Calculated properties

GaRuSbO<sub>6</sub> [P4<sub>2</sub>nm] by DFT-r2SCAN -> volume of the conventional unit cell 193.3 Å³, number of formula units Z 2
RbO<sub>3</sub>Cl [R3m] by PET-MAD-S 1.6 (machine-learned potential) (remark: doubtful: it relaxed to a cell whose proportions differ from the given one's by over 8%) -> volume of the conventional unit cell (hexagonal axes) 258.1 Å³, number of formula units Z 3, volume per atom 17.20 Å³
barium nickel copper silicide (BaNiCuSi) [P-6m2] by PET-OMat-S (machine-learned potential) -> cell volume 166.6 Å³, number of formula units Z 2, volume per atom 20.83 Å³
Ge3Sn3P5N3 [P-6] by DFT-PBE -> unit cell volume 294.9 Å³, number of formula units Z 1
francium gold sulfide (FrAuS) [Cmcm] by DFT-r2SCAN -> cell volume 474.1 Å³, number of atoms in the cell 12
gold copper tin antimonide (Au<sub>2</sub>Cu<sub>2</sub>SnSb) [I4mm] by DFT-HSE06 -> unit-cell volume (Z = 2) 222.3 Å³
MnFeGaBi [Pmn21] by DFT-PBEsol -> volume of the unit cell 131.3 Å³, number of formula units Z 2, volume per atom 16.41 Å³
indium gold bismuth antimonide (InAu<sub>2</sub>BiSb<sub>2</sub>) [R3m] by PET-OMat-S (machine-learned potential) -> unit cell volume (hexagonal axes, 18 atoms) 490.5 Å³, volume per atom 27.25 Å³
Sc<sub>6</sub>SnSiO<sub>2</sub> [Fm-3m] by DFT (LDA) -> cell volume 633.2 Å³, number of atoms in the cell 40
Y-Rh compound YRh<sub>5</sub> [P6/mmm] by DFT-r2SCAN -> unit cell volume 99.78 Å³, number of formula units Z 1
lutetium iron germanide (LuFeGe<sub>2</sub>) [Cmcm] by DFT-r2SCAN -> conventional cell volume 274.5 Å³, number of formula units Z 4
bismuth oxide (Bi<sub>4</sub>O<sub>7</sub>) [P-1] by r2SCAN+rVV10 -> unit-cell volume (Z = 2) 337.9 Å³, volume per atom 15.36 Å³
Ba<sub>2</sub>SrTeO<sub>6</sub> [R-3] by DFT-PBEsol -> volume of the unit cell (hexagonal axes) 471.5 Å³, number of atoms in the cell 30
GaAl<sub>4</sub>N<sub>2</sub>As<sub>3</sub> [R3m] by r2SCAN+SOC -> volume of the conventional unit cell (hexagonal axes, Z = 3) 524.3 Å³
ScPt2Zn [P4/mmm] by PBEsol+SOC -> volume of the conventional unit cell 62.38 Å³, number of formula units Z 1
LuZrInAl [P4mm] by DFT-HSE06 -> unit cell volume 87.16 Å³, number of atoms in the cell 4, volume per atom 21.79 Å³